{"formula": "Al3NP2", "sg": "#119", "xc": "PW91", "unit cell volume [Å³]": 204.6, "number of formula units Z": 2, "volume per atom [Å³]": 17.05}
{"formula": "ThMo6Se8", "sg": "#148", "xc": "r²SCAN", "unit cell volume (hexagonal axes) [Å³]": 936.4, "number of atoms in the cell": 45}
{"formula": "TiRhCoSn", "sg": "R3m", "xc": "PBEsol", "unit cell volume (hexagonal axes, Z = 3) [Å³]": 175.3}
{"formula": "ordered Zr0.5Ti1.5B", "sg": "#2", "xc": "PET-OMat-S (machine-learned potential)", "unit cell volume (12 atoms) [Å³]": 168.4}
{"formula": "Ge2Te3", "sg": "#166", "xc": "PBEsol", "unit cell volume (hexagonal axes) [Å³]": 391.8, "number of atoms in the cell": 15, "volume per atom [Å³]": 26.12}
{"formula": "KCo3Ru4O12", "sg": "#204", "xc": "r²SCAN", "unit cell volume [Å³]": 408.8, "number of atoms in the cell": 40}
{"formula": "ordered GaP0.5As0.25Sb0.25", "sg": "#82", "xc": "SevenNet-0 (machine-learned potential)", "unit cell volume (16 atoms) [Å³]": 373.1}
{"formula": "ZnCd5Se2Te4", "sg": "#156", "xc": "PBEsol", "unit cell volume [Å³]": 372.5, "number of formula units Z": 1}
{"formula": "BaSrIrNiO6", "sg": "#216", "xc": "PET-OMat-S (machine-learned potential)", "unit cell volume (40 atoms) [Å³]": 524.3}
{"formula": "Cu4HgO5", "sg": "#87", "xc": "MACE-MPA-0 (machine-learned potential)", "unit cell volume [Å³]": 214.4, "number of formula units Z": 2}
{"formula": "Li2PdO2", "sg": "Immm", "xc": "PBEsol", "unit cell volume (10 atoms) [Å³]": 102.5}
{"formula": "Mg4HgSTe4", "sg": "R3m", "xc": "LDA", "unit cell volume (hexagonal axes) [Å³]": 929.7, "number of formula units Z": 3}
{"formula": "Cr5Ge3C", "sg": "#193", "xc": "PET-OMat-S (machine-learned potential)", "unit cell volume (Z = 2) [Å³]": 216.7, "volume per atom [Å³]": 12.04}
{"formula": "CaRhZn2", "sg": "#63", "xc": "r²SCAN", "unit cell volume (Z = 4) [Å³]": 300.5}
{"formula": "MnIr3", "sg": "Pm-3m", "xc": "r²SCAN", "unit cell volume [Å³]": 55.68, "number of atoms in the cell": 4}
{"formula": "Hf9Ta3In10", "sg": "C2/m", "xc": "PBE", "unit cell volume [Å³]": 968.5, "number of formula units Z": 2, "volume per atom [Å³]": 22.01}
{"formula": "NiAu2O4", "sg": "#88", "xc": "PBE", "unit cell volume (28 atoms) [Å³]": 343.2}
{"formula": "Lu", "sg": "P63/mmc", "xc": "PET-OMAD-S (machine-learned potential)", "unit cell volume (2 atoms) [Å³]": 54.08}
{"formula": "Ag2CdGeSe4", "sg": "#82", "xc": "r2SCAN+rVV10", "unit cell volume (Z = 2) [Å³]": 416.3}
{"formula": "GaAl2As3", "sg": "#164", "xc": "r²SCAN", "unit cell volume [Å³]": 221.5, "number of formula units Z": 2}
{"formula": "Nb3C", "sg": "#162", "xc": "r²SCAN", "unit cell volume (8 atoms) [Å³]": 124.0, "volume per atom [Å³]": 15.50}
{"formula": "MnPd3Ni12", "sg": "#123", "xc": "r2SCAN+rVV10", "unit cell volume (16 atoms) [Å³]": 183.7, "volume per atom [Å³]": 11.48}
{"formula": "CaSi2", "sg": "I4/mmm", "xc": "PBEsol", "unit cell volume [Å³]": 116.2, "number of formula units Z": 2}
{"formula": "KRbCdFCl3", "sg": "#44", "xc": "OFR2", "unit cell volume [Å³]": 364.6, "number of atoms in the cell": 14}
{"formula": "tantalum dioxyfluoride (TaO2F)", "sg": "#123", "xc": "r²SCAN", "unit cell volume [Å³]": 60.40, "number of formula units Z": 1}
{"formula": "ordered Cs0.5K0.5SnAs", "sg": "#6", "xc": "r²SCAN", "unit cell volume (6 atoms) [Å³]": 212.5}
{"formula": "Mg3Cd", "sg": "P63/mmc", "xc": "MACE-MPA-0 (machine-learned potential)", "unit cell volume [Å³]": 175.2, "number of formula units Z": 2}
{"formula": "TbPdC2", "sg": "#38", "xc": "r²SCAN", "unit cell volume (8 atoms) [Å³]": 111.5}
{"formula": "YMgO", "sg": "Cmce", "xc": "r²SCAN", "unit cell volume (Z = 8) [Å³]": 504.0, "volume per atom [Å³]": 21.00}
{"formula": "La4AsN3", "sg": "Pm-3m", "xc": "MACE-MPA-0 (machine-learned potential)", "unit cell volume (8 atoms) [Å³]": 172.3, "volume per atom [Å³]": 21.54}
{"formula": "Rh7Al", "sg": "#225", "xc": "PBEsol", "unit cell volume [Å³]": 430.7, "number of atoms in the cell": 32, "volume per atom [Å³]": 13.46}
{"formula": "Zr3PdPtNiAl3", "sg": "#174", "xc": "r²SCAN", "unit cell volume (9 atoms) [Å³]": 153.8, "volume per atom [Å³]": 17.09}